DFT results

formula & space group & system & functional & Eu isomer shift relative to EuF3 [mm/s] & signed quadrupole coupling constant (QCC) of Eu [mm/s] & electric field gradient V_zz at Eu [×10²¹ V/m²] & asymmetry parameter η of the Eu EFG tensor \\
\hline
Eu2Os2Si2B & C2/m, monoclinic & 151Eu Mössbauer spectrum & r2SCAN & -6.5 & -6.84 & -5.44 & 0.19 \\